Calculations on Cd₄SnSe₅ [R3̄m] with r²SCAN yield a ΔEf of -0.60 eV per atom.
Calculations on PtMnTe₄ [P2/m] with HSE06 (remark: not the ground state; doubtful: it includes the strain energy of another functional's geometry) yield a ΔEf of -0.40 eV per atom.
With PBEsol, we obtain for ScHfIrPd [F4̄3m] a ΔEf of -0.89 eV per atom.
Calculations on Li₂ZnSnSe₄ [Pc] with vdW-DF-cx yield a ΔEf of -0.77 eV per atom.
With r²SCAN, we obtain for HfTa5C5 [C2/m] a ΔEf of -0.76 eV per atom.
Calculations on C14H12O3 [P-1] with r2SCAN+rVV10 yield a ΔEf of -0.21 eV per atom.
Calculations on CaMoO₃ [P1̄] with r2SCAN+U yield a ΔEf of -2.63 eV per atom. Experimentally, CaMoO3 (Pnma) has a formation enthalpy of -299.4 kcal/mol (298 K).
With RPA@PBEsol, we obtain for MnPtCoAl [F-43m] (remark: doubtful: it includes the strain energy of another functional's geometry) a ΔEf of -0.61 eV per atom.
With HSE06, we obtain for MgZrPd2 [P63/mmc] a ΔEf of -0.77 eV per atom.
Calculations on AgInSeS [Pm] ((1,1) superlattice) with AM05 (remark: doubtful: it includes the strain energy of another functional's geometry) yield a ΔEf of -0.31 eV per atom.
Calculations on Rb₃SbTe₃ [R3m] with PBEsol yield a ΔEf of -0.72 eV per atom.
Calculations on SnGeSi₄C₄ [Cm] with rMS-RPBEl (remark: doubtful: it includes the strain energy of another functional's geometry) yield a ΔEf of 0.19 eV per atom.